First-principles data

- ordered CuSe0.5S0.5 in I-42d: r2SCAN interband ε2 (3 eV) 2.0, interband ε2 (5 eV) 1.3
- Ti2ZnGa3 in Cmmm: HSE06 volume 15.3 Å³ per atom
- Ag2InAlSe4 in I-4, carriers: electrons: PBEsol, with HSE06's band energies electron mobility from full matrix elements, along the best axis 800 cm²/(V s), electron mobility in the basal plane, where the crystal is tetragonal, trigonal or hexagonal 770 cm²/(V s), electron mobility along c, where the crystal is tetragonal, trigonal or hexagonal 800 cm²/(V s), weighted electron mobility, the mobility times the density-of-states mass to the power 3/2 42 cm²/(V s), momentum relaxation time of electrons 68 fs, size of the Seebeck coefficient with 10¹⁸ electrons per cm³, by that model 230 μV/K
- Sc3MnAl3Sn2 in P-62m: r2SCAN largest spin moment within a sphere 3.06 μB